First-principles data

At the PET-OMat-S (machine-learned potential) level, Pt2FeMn in I-4m2 (remark: not the ground state) shows a conventional cell volume (8 atoms) of 104.5 Å³ and a volume per atom of 13.07 Å³.

According to LAK, rocksalt GeC in Fm-3m has a unit-cell volume (Z = 4) of 82.79 Å³.

At the DFT-PBEsol level, ordered Ta0.75Nb0.25Al2 in P3m1 shows a cell volume V of 185.5 Å³ and a number of atoms in the cell of 12.

According to optB86b-vdW, MnPS3 in C2/m has a cell volume (20 atoms) of 402.0 Å³.

According to r2SCAN+D3(BJ), Sb2SSe2 in P-3m1 has a cell volume (Z = 1) of 132.0 Å³.

At the DFT-PBEsol level, HgKH3 in Pm-3m shows a unit-cell volume of 66.07 Å³ and a number of formula units Z of 1.

At the optB88-vdW level, cuprite (Cu2O) shows a unit-cell volume (6 atoms) of 79.44 Å³.

According to DFT-PBE, U3Si in Pmmn has a unit cell volume of 152.6 Å³, a number of formula units Z of 2 and a volume per atom of 19.08 Å³.

According to HISS, InHf4N4 in I4/m has a unit cell volume of 254.4 Å³ and a number of atoms in the cell of 18.

According to DFT-PBEsol, GdAgAl4Ge2 in R-3m has a cell volume (hexagonal axes, Z = 3) of 472.8 Å³.

According to CHGNet 0.3.0 (machine-learned potential), WMoScCsO8 in P3m1 has a unit cell volume (Z = 1) of 257.5 Å³.

At the DFT-PBEsol level, PtCuS2 in P-3m1 shows a conventional cell volume (Z = 1) of 61.99 Å³ and a volume per atom of 15.50 Å³.

According to rev-vdW-DF2, Cu2WSe4 in I-42m has a conventional cell volume (14 atoms) of 331.4 Å³.

According to MACE-MPA-0 (machine-learned potential), TaK3O8 in I-42m has a volume of the unit cell (24 atoms) of 395.8 Å³ and a volume per atom of 16.49 Å³.

At the DFT-r2SCAN level, ordered Ta0.5Nb2.5In in I4/mmm shows a volume of the unit cell (16 atoms) of 301.3 Å³ and a volume per atom of 18.83 Å³.

At the r2SCAN+D3(BJ)-ATM level, CuPdTiY in F-43m shows a unit cell volume of 289.5 Å³ and a number of formula units Z of 4.

According to DFT-PBE, CoMnNb2Sb2 in R3m has a unit cell volume (hexagonal axes, 18 atoms) of 320.5 Å³.

At the DFT-r2SCAN level, Ni7ScCa2P3 in I-4m2 shows a unit cell volume (Z = 2) of 368.2 Å³ and a volume per atom of 14.16 Å³.

According to DFT-r2SCAN, PdRhZr6 in R-3 has a unit-cell volume (hexagonal axes, Z = 3) of 487.9 Å³.

At the TPSS level, ordered LaSb0.5P0.5 in P4/mmm shows a conventional cell volume of 125.5 Å³ and a number of atoms in the cell of 4.

At the DFT-r2SCAN level, NH4GaF4 in I-4c2 shows a cell volume V (Z = 4) of 347.6 Å³ and a volume per atom of 8.690 Å³.

According to DFT-r2SCAN, La2Ba2O5 in Pnma has a unit cell volume of 745.9 Å³ and a number of atoms in the cell of 36.

At the DFT-r2SCAN level, CuRu4Ta3 in Im-3m shows a cell volume V of 238.7 Å³ and a number of formula units Z of 2.

At the PET-MAD-S 1.6 (machine-learned potential) level, NbPF in Cmmm shows a volume of the unit cell (Z = 4) of 195.6 Å³.

According to r2SCAN+D4, BeBa2N2 in I4/mmm has a cell volume V (Z = 2) of 202.7 Å³.

According to DFT-HSE06, InCu3AuNi in P3m1 has a cell volume of 84.88 Å³ and a number of formula units Z of 1.

According to PET-OMat-S (machine-learned potential), Fe2ScLaO6 in R32 has a unit-cell volume (hexagonal axes, Z = 3) of 354.2 Å³ and a volume per atom of 11.81 Å³.

According to DFT-PBEsol, Ge2N2O in Cmc2_1 has a volume of the conventional unit cell of 277.2 Å³, a number of atoms in the cell of 20 and a volume per atom of 13.86 Å³.

At the DFT-r2SCAN level, VK3O4 in I-42m shows a cell volume V (16 atoms) of 296.2 Å³ and a volume per atom of 18.51 Å³.

At the r2SCAN+D3(BJ) level, In5GaSe3S3 in P3m1 shows a unit cell volume (Z = 1) of 325.1 Å³ and a volume per atom of 27.10 Å³.

According to DFT-PBEsol, HfLa2O5 in C2/c has a cell volume (Z = 4) of 476.9 Å³ and a volume per atom of 14.90 Å³.

At the BLYP level, BiAg in Pmma shows a unit cell volume (Z = 4) of 217.1 Å³.